Calculated properties

NaCu3S3 (P63/mmc) | r²SCAN+rVV10 | density: 4.31 g/cm3 | formation energy ΔEcp relative to the most competing phases: 46 meV atom⁻¹ | atomization energy per atom: 3.74 eV/atom | DOS at EF: 0.69 per eV per atom
a-In2O3–Al2O3–SnO2–ZnO (21.1 mol% In2O3, 19.7 mol% Al2O3, 33.8 mol% SnO2, 25.4 mol% ZnO) | r²SCAN+rVV10 (remark: a learned potential made the glass) | density: 5.696 g/cm3 | Young modulus: 115.200 GPa | average number of nearest neighbors per cation: 5.167 | bond length averaged over all bonds: 2.022 Å | per-atom formation energy: -2.134 eV/atom
Sr7GeN6 (Pbcn, No. 60) | r2SCAN | density: 4.87 g/cm3 | formation energy ΔEcp relative to the most competing phases: -12 meV atom⁻¹ | atomization energy per atom: 3.99 eV/atom
Sr7Ga16PoTe16Se16 (P2, No. 3) | HSEsol | density: 5.29 g/cm3 | formation energy ΔEcp relative to the most competing phases: 34 meV atom⁻¹
LaNiO2 (C2/m, No. 12) | r²SCAN+U | density: 5.26 g/cm3
HfSn2S6 (P-31m, No. 162) | r²SCAN+D3(BJ) | density: 4.850 g/cm3 | mean NN distance: 2.566 Å | a: 6.343 Å | c: 5.978 Å | average distance from the Sn site to its 6 nearest neighbors: 2.565 Å
LiGeSbTe3 (Imm2) | r2SCAN | density: 5.75 g/cm3 | formation energy ΔEcp relative to the most competing phases: 51 meV atom⁻¹ | atomization energy per atom: 2.80 eV/atom | DOS at EF: 0.03 per eV per atom
amorphous Si40Ge7Te53 | r²SCAN+rVV10 (remark: a learned potential made the glass) | density: 4.257 g/cm3 | Young modulus: 24.494 GPa | mean coordination: 2.940 | bond length averaged over all bonds: 2.507 Å | per-atom formation energy: 0.050 eV/atom
HfCu (Pmma, No. 51) | r2SCAN | density: 12.07 g/cm3 | mean NN distance: 2.698 Å | a: 4.464 Å | lattice parameter b: 3.205 Å | c: 4.654 Å | average distance from the Cu site to its 12 nearest neighbors: 2.882 Å
AlHf2O3 (P-1) | r2SCAN | density: 8.99 g/cm3 | formation energy ΔEcp relative to the most competing phases: 111 meV atom⁻¹ | atomization energy per atom: 7.01 eV/atom | DOS at EF: 0.16 per eV per atom
Y2Mn3P4 (Pnma) | r²SCAN+rVV10 | density: 4.31 g/cm3 | formation energy ΔEcp relative to the most competing phases: 64 meV atom⁻¹ | atomization energy per atom: 4.80 eV/atom | DOS at EF: 0.15 per eV per atom
layered LiVO2 (R-3m) | r²SCAN+U | density: 4.17 g/cm3 | formation energy ΔEcp relative to the most competing phases: -26 meV atom⁻¹ [expt.: density 4.4 g/cm³]
amorphous Si46Se54 | r²SCAN+rVV10 (remark: a learned potential made the glass) | density: 3.222 g/cm3 | Young modulus: 28.066 GPa | mean coordination: 2.923 | bond length averaged over all bonds: 2.316 Å | per-atom formation energy: -0.272 eV/atom
titanium diselenide (Pbcn, No. 60) | HSE06 | density: 5.214 g/cm3 | mean NN distance: 2.448 Å | a: 5.711 Å | lattice parameter b: 7.355 Å | c: 6.242 Å | average distance from the Se site to its 3 nearest neighbors: 2.549 Å [expt.: TiSe2 (hexagonal, P-3m1): density 5.26 g/cm³]
PdGeTeO6 (C2, No. 5), no spin | r2SCAN | density: 6.36 g/cm3 | atomization energy per atom: 4.10 eV/atom
CaZrGe2O7 (C2, No. 5) | r2SCAN | density: 4.37 g/cm3
ordered Cd0.2Zn0.8Te (R3m, No. 160) | HSE06 | density: 5.559 g/cm3 | mean NN distance: 2.675 Å | a: 4.399 Å | c: 54.12 Å | average distance from the Te site to its 4 nearest neighbors: 2.699 Å
TiTa5C5 (C2/m) | r2SCAN | density: 13.04 g/cm3 | formation energy ΔEcp relative to the most competing phases: 24 meV atom⁻¹ | atomization energy per atom: 8.23 eV/atom | DOS at EF: 0.30 per eV per atom
RbAg7Al7MoF32 (P1, No. 1) | r2SCAN | density: 4.82 g/cm3 | formation energy ΔEcp relative to the most competing phases: 64 meV atom⁻¹ | atomization energy per atom: 4.60 eV/atom
a-ZnO-SnO2 (49 mol% SnO2, balance ZnO) | r²SCAN+rVV10 (remark: a learned potential made the glass) | density: 6.196 g/cm3 | Young modulus: 123.204 GPa | average number of nearest neighbors per cation: 5.094 | bond length averaged over all bonds: 2.039 Å | per-atom formation energy: -1.691 eV/atom
a-Ta2O5–Al2O3 (52 mol% Ta2O5, 48 mol% Al2O3) | r²SCAN+rVV10 (remark: a learned potential made the glass) | density: 6.09 g/cm3
a-Hf0.35Y0.34Zr0.31O1.03N0.53 | r²SCAN+rVV10 (remark: a learned potential made the glass) | density: 6.847 g/cm3 | Young modulus: 131.966 GPa | average number of nearest neighbors per cation: 5.910 | bond length averaged over all bonds: 2.202 Å | per-atom formation energy: -3.014 eV/atom
Ca2Ni3As4 (P4mm, No. 99) | r2SCAN | density: 5.83 g/cm3
YFeIrSi2 (I-4m2, No. 119) | r2SCAN | density: 8.27 g/cm3